Simulation summary

crystal; space group; theory; imaginary refractive index k of the film at 248 nm; film n at 248 nm
orthorhombic GaMn5; No. 65; r2SCAN, with independent particles; 2.54; 2.00
orthorhombic PdLu2Si3; No. 25; r2SCAN, with independent particles; 2.40; 1.95
CsRbCd2MnTe4; Ima2; r2SCAN+rVV10 with the gap of HSE06, with independent particles; 1.48; 2.51